Calculated properties

## AuGaPo2 (No. 122)
HSE06 with spin-orbit coupling results
HSE06+SOC band gap: 0.00 eV
E_inv (HSE06, negative for inverted bands): -0.11 eV
topological gap (HSE06): 0.00 eV

## TaSeS2 (No. 11)
HSE06 with spin-orbit coupling results
HSE06+SOC band gap: 0.05 eV
E_inv (HSE06, negative for inverted bands): 0.15 eV
topological gap (HSE06): 0.00 eV

## Na2CdSn (P63/mmc)
HSE06 with spin-orbit coupling results
HSE06+SOC band gap: 0.00 eV
E_inv (HSE06, negative for inverted bands): -0.02 eV
topological gap (HSE06): 0.00 eV